crystal; space group; system; theory; remark; result; experiment
InP; -; uniaxial strain ∥ [001]: +1.5%; rev-vdW-DF2; doubtful: the gap is so narrow that the bands may be inverted; hole conductivity effective mass (directional harmonic mean) 0.061 mₑ; unstrained InP (F-43m): hole mass = 0.4 m_e (averaged)
AgAu3S2; R-3m; -; vdW-DF3-opt2; -; E_f -0.03 eV atom⁻¹; -
RbKSn2O3; R-3m; -; PBE; -; "mass density 4.142 g/cc; mean NN distance 2.365 Å; cell length a 6.217 Å; c-axis length 14.73 Å; average distance from K to its 6 nearest neighbors 3.041 Å; average distance from Rb to its 6 nearest neighbors 3.109 Å"; -
MoAlB MAB phase; Cmcm; wavelength: 250, thickness: 10; PBEsol; -; "plasma energy (minimum over polarisation directions) 1.83 eV; middle principal plasma frequency normalised by the highest 0.72; reflectance at 250 nm 57 %; localised surface plasmon Q factor (−ε_1/ε_2) for 250 nm light 0.22; CIELAB lightness 75; a* (CIE 1976 L*a*b*) -2"; -
Li2CaSi; Fm-3m; -; r2SCAN; -; atomic volume 17.6 Å³ per atom; -
NiFeCrO4; Imma; -; r2SCAN; -; computed direct gap E_g^dir 1.42 eV; -
Li2RuCdSn; R3m; -; r²SCAN+rVV10; -; computed VBM–CBM gap 0.00 eV; -
antifluorite K2Te; -; uniaxial strain ∥ [001]: +2%; r2SCAN; doubtful; hole conductivity effective mass (directional harmonic mean) 2.567 mₑ; -
CsTlC4O4; Cm; -; HSE06, on the structure from r²SCAN; -; optical dielectric constant ε_∞ calculated with HSE06 3.07; -
TiOBr2; Imm2; -; r²SCAN+D4; -; atomic volume 22.3 Å³ per atom; -
VReO6; P21; -; HSE06; -; computed VBM–CBM gap 2.75 eV; -
HfWAlC; P-6m2; -; SCAN; doubtful: it includes the strain energy of another functional's geometry; E_f -0.37 eV atom⁻¹; -